Computed values

C14H11NO3 (space group P21); r2SCAN+rVV10; bulk modulus: 9 GPa